Crystal; Symmetry; System; Method; Remark; Result
Y2AgZnAs2O2; P-4m2; -; DFT (r2SCAN); -; "Y 4d electron count per atom (filled states) 1.4; occupied Y 4d band center relative to the Fermi level -4.27 eV; Ag 4d electron count per atom (filled states) 9.8; occupied Ag 4d band center relative to the Fermi level -4.95 eV; Zn 3d electron count per atom (filled states) 10; occupied Zn 3d band center relative to the Fermi level -7.28 eV"
Mg3CuSi2; Pnma; -; DFT (r2SCAN); -; "ε1 at 633 nm -4.7; absorptive part ε2 of the complex permittivity for 633 nm light 24"
C20H36BrCuN4; I-4m2; -; r²SCAN+rVV10; -; "average N Bader charge -1.52 e; average H Bader charge 0.03 e; average Cu Bader charge 0.74 e; average C Bader charge 0.25 e; average Br Bader charge -0.77 e"
TlBiMg2O6; R3; -; hybrid DFT (HSE06); -; "calculated direct gap Eg^dir 2.04 eV; calculated band gap with SOC 2.00 eV; calculated direct band gap with SOC 2.03 eV"
ZrPd6Zn; P4/mmm; neutral O interstitial, 32-atom cell, from the pure elements; DFT (LDA); doubtful: it includes the strain energy of another functional's geometry; formation enthalpy -1.61 eV
YInO3; P63cm; at 300 K; DFT (r2SCAN); -; "50% thermal conductivity accumulation frequency 59 cm^-1; 90% thermal conductivity accumulation frequency 134 cm^-1"
Cd5Te4Se; P3m1; -; r²SCAN+rVV10 shifted to the HSE06 gap; -; "n(E ⊥ c) at 589 nm 2.89; c-axis refractive index at 589 nm 2.88"
Sc2O3; R-3c; -; DFT (r2SCAN); -; "electron Fröhlich parameter αe 3.32; electron-polaron binding energy Eb 300 meV; ⟨ħω_LO⟩ 86 meV"
MnFe2I6Br2; P-3; -; hybrid DFT (HSE06); -; "calculated direct gap Eg^dir 2.13 eV; calculated band gap with SOC 1.65 eV"
matlockite-type TbOCl; -; p-type carriers; r²SCAN + SOC; -; "Seebeck coefficient α for a doping density of 1e+18/cm³ at 600 K 792 μV K⁻¹; Seebeck coefficient α for a doping density of 1e+19/cm³ at 600 K 594 μV K⁻¹; Seebeck coefficient α for a doping density of 1e+20/cm³ at 600 K 399 μV K⁻¹; Seebeck coefficient α for a doping density of 1e+21/cm³ at 600 K 222 μV K⁻¹"
NaNbO2; P6_3/mmc; -; DFT (r2SCAN); -; "electron DOS mass 4.49 mₑ; hole density-of-states effective mass 0.76 mₑ; minimum interband spacing to the next-higher band over near-edge electron states 0.04 eV; effective electron mass mn* in the direction of lowest mass 1.23 mₑ; maximum directional electron effective mass 1.81 mₑ; energy of the lowest opposite-spin conduction state above the conduction band minimum 0.00 eV"
Ba3Ge2N2; P2_1/m; -; r²SCAN + SOC; The undoped crystal's own electrons and holes change the coefficient by 10 μV/K or more up to 10²¹ per cm³ at 300 K, up to 10²¹ at 600 K and up to 10²¹ at 900 K, and the second set's often at heavier doping and lower temperature too. Those values, of which some even have their sign reversed, hang on the overlap, and on giving electrons and holes the same relaxation time. r2SCAN can close a real gap. HSE06 gives these bands no gap; "intrinsic S at room temperature along the principal axis with the smallest σ -2 μV K⁻¹; intrinsic S at T = 600 K along the principal axis with the smallest σ -5 μV K⁻¹; intrinsic S at T = 900 K along the principal axis with the smallest σ -9 μV K⁻¹"
AgHg(CO3)2; C2/c; -; hybrid DFT (HSE06); -; magnitude of the largest Ag magnetic moment within atomic spheres 0.47 Bohr magnetons
PbBiO(AsO4); C2/m; -; DFT (r2SCAN); -; "average Pb Bader charge 1.48 e; average Bi Bader charge 2.00 e; average As Bader charge 2.80 e; average O Bader charge -1.26 e"
Gd7CoI12; P1; -; r²SCAN+rVV10; -; "root-mean-square displacement of iodine atoms along a at 298 K 0.134 Å; rms displacement of I along the b axis at 298 K 0.135 Å; rms vibrational amplitude of iodine in the c direction at 298 K 0.135 Å"
CaSn2Sb2; Cmcm; -; r²SCAN+rVV10; -; "main component Vzz of the EFG tensor at Ca 0.51 ×10²¹ V/m²; EFG asymmetry parameter η at the Ca site 0.24; magnitude of CQ(Ca) 0.506 MHz; highest ν_NQR(Ca) 0.108 MHz"